Calculations on the (101) surface of SrZnSbF (space group P4/nmm) (ending in Sb over ZnF) with r²SCAN yield an outer atoms move out from slab middle (Sb) of 0.15 Å.

Calculations on Cs4IrS4 (space group C2/m) with TASK (remark: not the ground state) yield a largest spin moment on one atom of 1.564 μB.

Calculations on Ti3Ni12Sn (space group P4/mmm) with r²SCAN yield a states at the Fermi level of 0.11 per eV per atom.

Calculations on ordered InAs₀.₂₅P₀.₇₅ (space group #221) ([110] axis strained uniaxially by -2%) with r²SCAN yield a density of 6.155 g/cm³, a mean distance to the nearest neighbour of 2.759 Å, a shortest distance from In to its first shell of neighbours of 2.759 Å, a longest distance from In to its first shell of neighbours of 2.779 Å and a mean transverse strain of 0.622 %.

Calculations on Li₂CaHfF₈ (space group #82) with r²SCAN yield a mean phonon frequency (Li) of 400 cm-1, a mean phonon frequency (Ca) of 239 cm-1, a mean phonon frequency (Hf) of 168 cm-1 and a mean phonon frequency (F) of 308 cm-1.

Calculations on ordered ScGa₀.₅Al₁.₅ (space group #69) with r²SCAN yield a plasma frequency of 4.27 eV, a rms Fermi velocity of 6.09 ×10⁵ m/s, a resistivity times mean free path of 17.5 ×10⁻¹⁶ Ω m², a lowest plasma frequency of 3.68 eV, a highest plasma frequency of 5.23 eV and a resistivity times mean free path along best axis of 12.0 ×10⁻¹⁶ Ω m².

Calculations on FrNiP₃O₉ (space group #155) with r2SCAN+U yield an energy above hull of 0.0 meV/atom, a density of 3.77 g/cm³ and a formation energy with spin-orbit coupling of -2.324 eV/atom.

Calculations on a (2 1 1)-oriented surface of vasilite (Pd₁₆S₇) (slab: large) with RPBE yield an adsorption energy of C by RPBE of 2.34 eV, an adsorption energy of O by RPBE of 1.31 eV and an adsorption energy of C less that of O by RPBE of 1.023 eV.

With r2SCAN+rVV10, we obtain for C27H29NO6S (space group P1) an energy above hull of 219 meV/atom, a cohesive energy of 4.88 eV/atom and a density of 1.43 g/cm³.

Calculations on Sr₂PtNpO₆ (space group #12) with r2SCAN shifted to the HSE06 gap yield a calculated onset above band gap of 0.44 eV, an onset of direct absorption at 10 per μm of 2.95 eV, a direct absorption at 589 nm of 0.00 per μm and an efficiency of an ideal solar cell 0.5 μm thick by direct absorption of 8.6 %.

With r²SCAN, we obtain for Au7P10I (space group P-62m) an energy above hull of 15 meV/atom, a cohesive energy of 3.46 eV/atom, a density of 7.96 g/cm³ and a formation energy with spin-orbit coupling of -0.175 eV/atom.

Calculations on LaAgOSe (space group #129) with r²SCAN yield an electron Frohlich coupling of 1.17, an electron polaron binding of 40 meV, an electron polaron mass of 0.37 m_e, a hole Frohlich coupling of 1.85, a hole polaron binding of 64 meV and a hole polaron mass of 1.0 m_e.

With r2SCAN+rVV10, we obtain for half-Heusler LiMgBi (space group #216) an electron density of states mass of 0.082 m_e, an effective density of conduction states at 300 K of 5.9e+17 per cm³, a distance to the next conduction band of 2.35 eV, a hole mass of 0.40 m_e, a hole density of states mass of 1.6 m_e and an effective density of valence states at 300 K of 5.1e+19 per cm³.

With Boltzmann equation in r2SCAN+rVV10, we obtain for ordered Cd₀.₅Zn₀.₅Te₀.₅Se₀.₅ (space group #160) a share of the lattice thermal conductivity that is tunnelling between modes at 300 K by the Boltzmann equation in r2SCAN of 1.06 %, a ratio of the best direction's lattice thermal conductivity to the worst's at 300 K by the Boltzmann equation in r2SCAN of 1.13, a lattice thermal conductivity in its worst direction at 300 K by the Boltzmann equation in r2SCAN of 6.23 W/(m K), a mean width of the phonons, as a share of their frequency, at 300 K by the Boltzmann equation in r2SCAN of 1.88 % and a mean lattice thermal conductivity in r2SCAN with dispersion forces at 300 K of 6.76 W/(m K).

With SevenNet-l3i5 (machine-learned potential), we obtain for Ti2Zn2NiCuAl2 (space group P-4m2) a lowest optical phonon at the zone centre (negative if imaginary) of 22.70 cm⁻¹.

Calculations on LiMn(HPO₄)₂ (space group #18) with r2SCAN+U yield an energy above hull of 9 meV/atom and a density of 3.00 g/cm³.